DFT results

At the r²SCAN+U level, MnRuVO6 (space group P312) shows a unit cell volume of 93.60 Å³ and a number of formula units Z of 1.